Calculated properties

PET-OMAD-S (machine-learned potential) gives LaMo2Ga2C (P4/mmm) an atomic volume of 16.7 Å³ per atom.
r²SCAN with HSE06 band edges predicts that a P monovacancy in As1 Mg2 P3 Si2 (C2) (4c site (0.25, 0.26, 0.71)) (remark: further charges may be stable) has an E(3+/+) - E_VBM of 0.23 eV, an E_CBM - E(3+/+) of 1.70 eV, an E(+/0) - E_VBM of 1.04 eV, an E_CBM - E(+/0) of 0.89 eV, an E(0/-) - E_VBM of 1.39 eV and an E_CBM - E(0/-) of 0.54 eV.
PBEsol predicts that Bi2 O1 S1 Sr5 (P4/mmm) has an electron effective mass m* of 0.18 mₑ.
PET-OMAD-S (machine-learned potential) gives Cu5 Pt2 Zn1 (I4/mmm) (remark: without LO-TO splitting) a highest Γ-point phonon frequency of 248 cm⁻¹.
r2SCAN gives orthorhombic RbClO₄ a heat of formation of -0.74 eV per atom. Experimentally, RbClO4 (Pnma) has a formation enthalpy of -434.6 kJ/mol, or -0.7507 eV/atom (orthorhombic, 298 K).
r²SCAN+rVV10 predicts that Pna21 BeSiN2(010) on P42/nmc HfO2(100) has a work per unit area to separate the interface into two free surfaces of 2.03 J/m2, a minimum atom–atom distance between film and substrate of 1.65 Å and an interface dipole (ID) of 1.87 eV.
r2SCAN predicts that Bi₂Ru₂O₇ pyrochlore (100) (terminated by a half-occupied layer of Bi₂Ru₂ over O) has a surface energy per unit area of 1.14 J/m2.
r²SCAN+rVV10 with HSE06 band edges predicts that CoPt(100) on monoclinic Al₂O₃(100) (remark: this method failed a lab check: a barrier's change between two metals on one substrate) has an n-type Schottky barrier of 2.44 eV and a p-type Schottky barrier of 4.20 eV.
PBEsol gives La2 Mg1 Y1 (P4mm) (+1.6% biaxial strain in (001), no Poisson relaxation) a softest optical mode frequency at q = 0 (negative if unstable) of 66.03 cm⁻¹.
r2SCAN gives Ba2SrAg3O6 (P4/mmm) a reflectivity (450 nm) of 12 %, a reflectivity (550 nm) of 11 %, a reflectivity (633 nm) of 21 % and a reflectivity (650 nm) of 24 %.
r2SCAN predicts that B4 Mn3 Mo1 V2 (Amm2) has a principal component of the electric field gradient at the vanadium site of -1.00 ×10²¹ V/m², a quadrupole asymmetry parameter for vanadium of 1, a magnitude of e²qQ/h at the V site of 1.25 MHz, a highest pure quadrupole resonance frequency of vanadium of 0.240 MHz, a principal component of the electric field gradient at the molybdenum site of -2.48 ×10²¹ V/m² and a quadrupole asymmetry parameter for molybdenum of 0.64.
r2SCAN gives sanguite (KCuCl₃) a per-axis rms displacement of K atoms from equilibrium at 0 K of 0.070 Å, a per-axis rms displacement of Cu atoms from equilibrium at 0 K of 0.054 Å and a per-axis rms displacement of Cl atoms from equilibrium at 0 K of 0.065 Å.